crystal & symmetry & functional & result \\
\hline
rosickyite (S) & - & HSE06+D3 & volume of the unit cell (32 atoms) 796.8 Å³ \\
RbLaV$_2$O$_6$ & Fm$\bar{3}$m, No. 225 & PET-OMat-S (machine-learned potential) & unit cell volume (Z = 4) 484.0 Å³ \\